Calculated properties

AlSbO₃ (R3̄) was studied in vdW-DF3-opt2, where its unit cell volume (hexagonal axes, Z = 6) equals 424.8 Å³.
Within r2SCANh, CaKSb (Pnma) is found to have a unit cell volume of 433.3 Å³, a number of formula units Z of 4 and a volume per atom of 36.11 Å³.
Within rev-vdW-DF2, NaCl-type strontium sulphide is found to have a unit cell volume of 220.9 Å³ and a number of formula units Z of 4.
Within r²SCAN, CaAu4Sb2 (Pnma) is found to have a unit cell volume of 627.5 Å³ and a number of atoms in the cell of 28.
Within r²SCAN, GaPdNa₆K₂ (P4/nmm) is found to have a unit cell volume (20 atoms) of 780.2 Å³.
Within HSE06, Fr₂PoCl₄Br₂ (I4/mmm) is found to have a unit cell volume (18 atoms) of 684.6 Å³.
Sr₂Te₅Cl₂ (P2₁/c) was studied in rev-vdW-DF2, where its unit cell volume equals 1112 Å³ and its number of atoms in the cell equals 36.
AlAg (P6̄m2) was studied in PET-MAD-S 1.6 (machine-learned potential), where its unit cell volume equals 33.09 Å³ and its number of atoms in the cell equals 2.
LuFrO₂ (R3̄m) was studied in r2SCAN+rVV10, where its unit cell volume (hexagonal axes, 12 atoms) equals 218.2 Å³.
Within HSE06, Sr₈SiGe₃O₁₆ (P1) is found to have a unit cell volume (28 atoms) of 414.1 Å³.
GaNiAu₄ (Cmmm) was studied in r²SCAN, where its unit cell volume equals 190.3 Å³ and its number of formula units Z equals 2.
Within r²SCAN, UCuAc₂S₆ (C2/m) is found to have a unit cell volume of 483.6 Å³ and a number of formula units Z of 2.
Within r²SCAN, strontium sulfate (SrSO₄) (I4̄2m) is found to have a unit cell volume of 171.4 Å³ and a number of atoms in the cell of 12.
Nb₂Se₃Te (P3m1) was studied in PBE+D3(BJ), where its unit cell volume equals 260.0 Å³ and its number of atoms in the cell equals 12.
Ti8Nb (P-62m) was studied in r²SCAN, where its unit cell volume equals 154.4 Å³ and its number of atoms in the cell equals 9.
Hf8Te7 (I4mm) was studied in r2SCAN+D4, where its unit cell volume equals 804.9 Å³ and its number of formula units Z equals 2.